compound  symmetry  theory  theoretical Eg [eV]
calcium gallium bismuth arsenide (Ca2GaBiAs)  No. 11  HSE  0.00